Calculated properties

Compound; Symmetry; Case; Theory; Remark; Result
TiFe4Ni15; P4/mmm; -; r²SCAN; -; "shear modulus of elasticity 106 GPa; E 273 GPa"
Cu2SiO4; I-42d; -0.8% biaxial strain parallel to (001); LDA+U; -; maximum spin magnetic moment on a single atom 0.687 Bohr magnetons
CaY2O4; Cmcm; Ca self-interstitial, under the most favorable growth conditions for the defect; r²SCAN with HSE06 band edges; further charges may be stable; formation energy in the +2 charge state with the Fermi level at the valence band maximum -3.87 eV
MgFe6P4; P-6m2; -; r²SCAN; -; g(E_F) 0.44 per eV per atom
BaAgAl2; Cmcm; -; r²SCAN; -; (ρλ)_max (worst transport axis) 25.9 ×10⁻¹⁶ Ω m²
Sr2SnSe3; Immm; -; HSE06 + spin-orbit coupling; -; "relaxation-time-normalized electrical conductivity of the undoped crystal parallel to the a axis at 900 K 4.5e-05 ×10¹⁸ per Ω m s; b-axis electrical conductivity per relaxation time σ/τ of the undoped material at 900 K 0.0016 ×10¹⁸ per Ω m s; intrinsic c-axis conductivity per unit relaxation time (σ_c/τ) at T = 900 K 1.4e-05 ×10¹⁸ per Ω m s"
Fm-3m Pt(110)/R-3m KTbS2(10-14); -; -; r²SCAN+rVV10; this method failed a lab check: work of separation; W_sep 2.08 J/m2
CsBeF3; Pnma; -; r²SCAN + spin-orbit coupling; -; "valence-band spin splitting 0.00 meV; coefficient α of the SOC-induced valence-band spin splitting 0.00 eV Å; conduction-band spin splitting Δ_c 0.00 meV; conduction-band spin-splitting coefficient α 0.00 eV Å"
Na2SnSe3; P21/c; Sn-119 Mossbauer data; r²SCAN+rVV10; -; "Sn Mössbauer isomer shift with respect to CaSnO3 or SnO2 1.55 mm/s; Sn Mössbauer ΔE_Q -1.09 mm/s; V_zz(Sn) 11.7 ×10²¹ V/m²; EFG asymmetry (Sn) 0.88"
aragonite-type lead carbonate; -; O self-interstitial, under the most favorable growth conditions for the defect; r²SCAN with HSE06 band edges; -; "formation energy in the +2 charge state with the Fermi level at the valence band maximum 1.05 eV; formation energy in the +1 charge state with the Fermi level at the valence band maximum 1.94 eV; formation energy in the 0 charge state with the Fermi level at the valence band maximum 2.84 eV; formation energy in the -1 charge state with the Fermi level at the valence band maximum 4.69 eV; formation energy in the -2 charge state with the Fermi level at the valence band maximum 6.26 eV"
Sc6GeP2Te3; C2/m; -; r²SCAN; -; "spectral reflectance R(λ) at 450 nm 35 %; spectral reflectance R(λ) at 550 nm 35 %; spectral reflectance R(λ) at 633 nm 39 %; spectral reflectance R(λ) at 650 nm 40 %"
Hf2ON2; I4/mmm; C substituting for O; r²SCAN with HSE06 band edges; -; "no-phonon line energy for hole trapping by the defect in charge state -1 2.14 eV; Franck-Condon shift d_FC for capture of a hole by a center of charge -1 0.55 eV; mean phonon energy E_ph for capture of a hole by the -1 charge state 54 meV; lower limit on the Huang–Rhys factor for hole capture by a center of charge -1 10.3; ΔE_b (classical, nonradiative hole capture, q = -1) 1.14 eV; photoluminescence peak energy for radiative recombination of a valence-band hole with the defect in charge state -1 1.59 eV"